Calculated properties

Within GGA-PBEsol, the beryllium zinc telluride Be3ZnTe4 (space group P-43m) is found to have a direction-averaged lattice contribution to the thermal conductivity at room temperature of 27.41 W/m·K and a directionally averaged lattice thermal conductivity at room temperature without isotope scattering of 31.74 W/m·K.
Within PET-OMat-S (machine-learned potential), AlBN2 (space group R3m) (+1.5% uniaxial strain along [0001]) is found to have a direction-averaged lattice contribution to the thermal conductivity at room temperature of 32.93 W/m·K, a κL (⊥ c, 300 K) of 36.05 W/m·K and a directionally averaged lattice thermal conductivity at room temperature without isotope scattering of 33.44 W/m·K.
Measurements on Si (diamond, Fd-3m) find a thermal conductivity of 1.5 W/(cm K). Si (space group P21/m) was studied in GGA-PBEsol (remark: doubtful: two programs disagree under PBEsol), where its direction-averaged lattice contribution to the thermal conductivity at room temperature equals 43.25 W/m·K and its directionally averaged lattice thermal conductivity at room temperature without isotope scattering equals 44.46 W/m·K.